With PBE+D3(BJ), we obtain for PTaC2 (P3m1, trigonal) a volume of the unit cell (8 atoms) of 106.3 Å³.

With revTPSS, we obtain for 1T-PdTe2 a cell volume of 72.97 Å³ and a number of formula units Z of 1.

With r2SCAN+rVV10, we obtain for LaVS4 (P-1) a unit cell volume of 485.5 Å³ and a number of formula units Z of 4.

Calculations on AgBSe2 (Cc, monoclinic) with HSE06 hybrid DFT yield a unit-cell volume (Z = 4) of 392.2 Å³ and a volume per atom of 24.51 Å³.

Calculations on NiSe4 (P2/m, monoclinic) with r2SCAN+rVV10 yield a conventional cell volume (Z = 6) of 658.8 Å³ and a volume per atom of 21.96 Å³.

Calculations on rutile-type WO2 with PET-MAD-S 1.6 (machine-learned potential) yield a unit cell volume (Z = 2) of 66.01 Å³.

With DFT (PBEsol), we obtain for TmRbO2 (R-3m, rhombohedral) a conventional cell volume (hexagonal axes, Z = 3) of 195.1 Å³.

With DFT (PBEsol), we obtain for RuCs2Cl6 (Fm-3m, cubic) a cell volume (36 atoms) of 1036 Å³.

Calculations on Ti5Ge3C (P63/mcm) with r2SCAN meta-GGA yield a unit-cell volume (18 atoms) of 259.2 Å³.

Calculations on Zr15Pd2Mg31O64 (P1, triclinic) with r2SCAN meta-GGA yield a conventional cell volume (Z = 1) of 1436 Å³.

Calculations on ReK3H6 (Fm-3m, cubic) with DFT (PBEsol) yield a unit cell volume of 600.8 Å³ and a number of formula units Z of 4.

With r2SCAN meta-GGA, we obtain for Ni3Cu (Pm-3m) a volume of the conventional unit cell (Z = 1) of 42.76 Å³.

Calculations on TlAlH4 (I4/mcm) with PET-MAD-S 1.6 (machine-learned potential) yield a unit-cell volume of 274.8 Å³ and a number of formula units Z of 4.

With PET-OMat-S (machine-learned potential), we obtain for monoclinic CaC2-II a unit cell volume (Z = 4) of 194.8 Å³.

Calculations on Cu2SrBa3Si4O14 (Cm, monoclinic) with r2SCAN meta-GGA yield a conventional cell volume (48 atoms) of 714.9 Å³.

Calculations on In2Ni3W (P4/mmm, tetragonal) with DFT (PBEsol) yield a volume of the conventional unit cell of 85.01 Å³ and a number of formula units Z of 1.

With DFT (PBEsol), we obtain for SbGaS2Te (Imm2, orthorhombic) a unit-cell volume (Z = 4) of 584.9 Å³.

With revPBE, we obtain for Ga4NiPdLa2 (Amm2, orthorhombic) a volume of the unit cell (Z = 2) of 344.1 Å³.

Calculations on Al3CdLa2 (Pmm2, orthorhombic) with DFT (PBEsol) yield a unit-cell volume of 287.9 Å³, a number of atoms in the cell of 12 and a volume per atom of 23.99 Å³.

With r2SCAN meta-GGA, we obtain for Zr2Hf5Ca3N10 (R-3m, rhombohedral) a conventional cell volume (hexagonal axes) of 749.4 Å³ and a number of formula units Z of 3.

With PET-OMAD-S (machine-learned potential), we obtain for Cd2Si2AsP3 (C2) a volume of the conventional unit cell of 345.0 Å³ and a number of formula units Z of 2.

Calculations on K2CaPbO4 (P2/m) with SevenNet-l3i5 (machine-learned potential) yield a cell volume V of 130.9 Å³ and a number of atoms in the cell of 8.

With rSCAN, we obtain for ScAgZn2 (Fm-3m) a volume of the unit cell (16 atoms) of 262.0 Å³ and a volume per atom of 16.37 Å³.

With r2SCAN+U+rVV10, we obtain for MoCoF7 (P2_1, monoclinic) a cell volume V (36 atoms) of 447.8 Å³.

With DFT-LDA, we obtain for InTe (Pnnm, orthorhombic) a unit cell volume of 235.8 Å³, a number of atoms in the cell of 8 and a volume per atom of 29.48 Å³.

Calculations on zinc-blende AlP (F-43m) with r2SCAN+rVV10 yield a unit cell volume of 163.7 Å³ and a number of formula units Z of 4.

With DFT (PBEsol), we obtain for Rh3Cu (Pm-3m, cubic) a cell volume V (Z = 1) of 52.43 Å³ and a volume per atom of 13.11 Å³.

With DFT (PBEsol), we obtain for K2In2As2O (C2/m) a cell volume (Z = 2) of 355.7 Å³.

Calculations on Ag2Ca2SbAs (Pmm2) with DFT (PBE) yield a volume of the unit cell of 151.6 Å³ and a number of atoms in the cell of 6.

Calculations on ZnMgS2 (R3m, rhombohedral) with PBEsol+D3(BJ) yield a cell volume V (hexagonal axes) of 248.6 Å³ and a number of atoms in the cell of 12.

With SOGGA, we obtain for Bi2VZr3Sc3 (P-62m, hexagonal) a unit cell volume (9 atoms) of 197.3 Å³.

With DFT (PBEsol), we obtain for RuAl4 (P-6m2) a unit cell volume (10 atoms) of 153.2 Å³ and a volume per atom of 15.32 Å³.